HfO2 (Pca21), F on O's site next to a vacancy of Hf by HSE06 (remark: F_O–v_Hf can rearrange into a lower defect; v_Hf can rearrange into a lower defect) => E_bind ((F_O-V_Hf)′ from F_O^• + V_Hf′′, > 0 is attractive) 1.20 eV